First-principles data

- Cd2MgSe3 (space group Cmc21), -2% biaxial strain in the (001) plane: HSE06 hybrid DFT lowest optical phonon at the zone centre (negative if imaginary) 38.70 cm⁻¹
- Al5MgY6 (space group Cmmm): r2SCAN meta-GGA phonon energy below which half of the resistivity at 77 K lies 12 meV
- GaNi3Mn (space group C2/c): r2SCAN meta-GGA largest spin moment within a sphere 3.51 μB
- FeMgO4 (space group Pnc2): DFT (PBEsol) (remark: without LO-TO splitting) top optical phonon 717 cm⁻¹
- NbAlSrO5 (space group C2/c), point defect Ti_Nb, 1 in 4: HSE06 hybrid DFT (remark: doubtful: it includes the strain energy of another functional's geometry) substitution energy 2.29 eV
- Y3Sn4 (space group Cmcm): r2SCAN meta-GGA unscreened plasma energy of free electrons 2.90 eV, least unscreened plasma energy over polarisations 2.48 eV, lowest plasmon 13.75 eV, sunlight absorbed by an opaque piece 46 %, daylight through a 10 nm film 25 %, width of hyperbolic range 0.00 eV
- Hf2Zn3O7 (space group Cmc21), temperature: 300, mass of: Hf, mass: 47.9: Boltzmann equation in r²SCAN, with Hf's mass set to 47.9 mean lattice thermal conductivity at 300 K by the Boltzmann equation in r2SCAN, with one element's mass changed 3.71 W/(m K), lattice thermal conductivity in its best direction at 300 K by the Boltzmann equation in r2SCAN, with one element's mass changed 3.80 W/(m K), lattice thermal conductivity in its worst direction at 300 K by the Boltzmann equation in r2SCAN, with one element's mass changed 3.64 W/(m K), ratio of the best direction's lattice thermal conductivity to the worst's at 300 K by the Boltzmann equation in r2SCAN, with one element's mass changed 1.04, mean lattice thermal conductivity with one isotope of each element at 300 K by the Boltzmann equation in r2SCAN, with one element's mass changed 3.74 W/(m K), mean width of the phonons, as a share of their frequency, at 300 K by the Boltzmann equation in r2SCAN, with one element's mass changed 3.15 %
- Ru6Ti5Sc (space group Immm): r2SCAN meta-GGA shear modulus 108 GPa, Young's modulus 277 GPa, Poisson ratio 0.28, density 8.38 g/cm³, hydrostatic bulk modulus 215 GPa, universal anisotropy index 0.44